Simulation summary

* Hf1 In1 Ti2 (No. 47): HSE06 hybrid DFT (remark: without LO-TO splitting) highest optical phonon frequency at Γ 214 cm^-1
* LaHo3S6 (P21/m): r2SCAN meta-GGA electronic dielectric constant 6.29, ε_ion 9.61, index of refraction 2.51, birefringence magnitude 0.042, optical reflectivity at photon energies below Eg 0.185, electronic contribution to the polarizability 36.1 Å³ per formula unit
* As1 Er1 O1 Zn1 (No. 129), for T = 300 K: r2SCAN meta-GGA median heat-carrier MFP 17 nm, median heat-carrier speed 2.2 km s⁻¹, thermal-conductivity-weighted median phonon lifetime 8.3 ps
* N3 Ti2 V2 (No. 12): r2SCAN meta-GGA saturation magnetic polarisation Js 0.10 T, P(EF) -21 %
* Ge1 O3 Sn1 (No. 148): r2SCAN meta-GGA total (electronic + ionic) dielectric constant 16
* Ge2 Ta1 Zr2 (No. 127): Ziman's formula (on r2SCAN's electron-phonon coupling, with PBEsol's spin-orbit correction) relative temperature coefficient of the electron-phonon resistivity, d(ln ρ)/dT, at room temperature 0.367 % per K
* Ca1 F6 Li1 Pd1 (No. 102): r2SCAN shifted to the HSE06 gap static index of refraction (electronic only) 1.60, electronic dielectric constant 2.55, real part of the complex refractive index at 589 nm 1.62, birefringence Δn at long wavelengths 0.027, optical anisotropy Δn (589 nm) 0.032, direct-transition absorption onset at α = 1 × 10⁴ cm⁻¹ 2.70 eV
* Ca6 N1 S1 Sn2 (No. 225): r2SCAN+rVV10 (remark: metallic, and in good metals electrons carry most of the heat) bulk-to-shear modulus ratio 1.52, compressional wave velocity 5.36 km s⁻¹, speed of sound (transverse waves) 3.18 km s⁻¹, average sound velocity 3.52 km s⁻¹, Debye temperature θD 354 K, lower limit of lattice thermal conductivity 0.74 W/mK
* Co2 Ga1 Mg2 (No. 127): r2SCAN meta-GGA formation energy -0.1 eV/atom
* Hf1 Sc2 Zn3 (No. 164): r2SCAN meta-GGA plasma frequency ωp 3.12 eV, vF,rms 3.14 ×10⁵ m/s, bulk resistivity × electron mean free path 18.0 ×10⁻¹⁶ Ω m², minimum plasma frequency 3.01 eV, maximum plasma frequency 3.33 eV, figure of merit ρλ along the optimal transport axis 16.0 ×10⁻¹⁶ Ω m²
* AlSiPS (P3m1): r2SCAN+rVV10 formation energy -0.6 eV/atom
* C2 Co1 Ta4 (No. 194), (10-10) facet: r2SCAN meta-GGA E_vac − EF 4.1 eV
* P1 Sc1 Se4 (No. 12): HSE06 hybrid DFT calculated minimum direct energy gap 1.61 eV, calculated Eg^SOC 1.50 eV
* stannite Cu2CdGeTe4, Cd on the Cu site: HSE06 hybrid DFT (+1/0) level relative to the valence band maximum 0.67 eV, (+1/0) level's depth below the conduction band minimum 0.02 eV
* Cr1 F6 K2 Sn1 (No. 12): r2SCAN+U max. atomic-sphere spin moment ms 3.12 μB
* F3 Fe4 O5 (No. 2): r2SCAN+U calculated minimum direct energy gap 0.47 eV